Within r²SCAN, CaRu4Ge6 (space group I-42m) is found to have an abs. cross section per particle volume (small sphere in water, 400–700 nm) of 8.9 μm²/μm³ and an abs. cross section per particle volume (small sphere in water, 700–1350 nm) of 5.0 μm²/μm³.

Hf2NiZn3 (space group Pmm2) was studied in r²SCAN, where its abs. cross section per particle volume (small sphere in water, 400–700 nm) equals 17 μm²/μm³ and its abs. cross section per particle volume (small sphere in water, 700–1350 nm) equals 6.2 μm²/μm³.

monoclinic Sc-Pt-Ga compound Sc2Pt2Ga (space group C2/c) was studied in r²SCAN, where its abs. cross section per particle volume (small sphere in water, 400–700 nm) equals 18 μm²/μm³ and its abs. cross section per particle volume (small sphere in water, 700–1350 nm) equals 5.3 μm²/μm³.

Within r²SCAN, Na6PdAu2 (space group R-3m) is found to have an abs. cross section per particle volume (small sphere in water, 400–700 nm) of 50 μm²/μm³ and an abs. cross section per particle volume (small sphere in water, 700–1350 nm) of 7.0 μm²/μm³.

orthorhombic Pt-Cu compound Pt2Cu (space group Pnma) was studied in r²SCAN, where its abs. cross section per particle volume (small sphere in water, 400–700 nm) equals 15 μm²/μm³ and its abs. cross section per particle volume (small sphere in water, 700–1350 nm) equals 2.6 μm²/μm³.

Sr2CaYTe4 (space group P2/m) was studied in r2SCAN+rVV10, where its abs. cross section per particle volume (small sphere in water, 400–700 nm) equals 2.1 μm²/μm³ and its abs. cross section per particle volume (small sphere in water, 700–1350 nm) equals 13 μm²/μm³.

Fe4Ir2AlSi (space group P-4m2) was studied in r²SCAN, where its abs. cross section per particle volume (small sphere in water, 400–700 nm) equals 15 μm²/μm³ and its abs. cross section per particle volume (small sphere in water, 700–1350 nm) equals 5.2 μm²/μm³.

rhombohedral Sr-Ni-Zn-Ga compound SrNiZnGa (space group R3m) was studied in r²SCAN, where its abs. cross section per particle volume (small sphere in water, 400–700 nm) equals 32 μm²/μm³ and its abs. cross section per particle volume (small sphere in water, 700–1350 nm) equals 6.5 μm²/μm³.

Within r²SCAN, hexagonal Cu3P is found to have an abs. cross section per particle volume (small sphere in water, 400–700 nm) of 11 μm²/μm³ and an abs. cross section per particle volume (small sphere in water, 700–1350 nm) of 3.4 μm²/μm³.

monoclinic Ba2Y3S6 (barium yttrium sulfide) (space group C2/m) was studied in r2SCAN+rVV10, where its abs. cross section per particle volume (small sphere in water, 400–700 nm) equals 1.3 μm²/μm³ and its abs. cross section per particle volume (small sphere in water, 700–1350 nm) equals 12 μm²/μm³.

tetragonal Ir2AgB2 (iridium silver boride) (space group I4/mmm) was studied in r²SCAN, where its abs. cross section per particle volume (small sphere in water, 400–700 nm) equals 12 μm²/μm³ and its abs. cross section per particle volume (small sphere in water, 700–1350 nm) equals 4.4 μm²/μm³.

tetragonal Y-Co-Ga compound Y4Co3Ga16 (space group P4/mmm) was studied in r²SCAN, where its abs. cross section per particle volume (small sphere in water, 400–700 nm) equals 9.5 μm²/μm³ and its abs. cross section per particle volume (small sphere in water, 700–1350 nm) equals 3.2 μm²/μm³.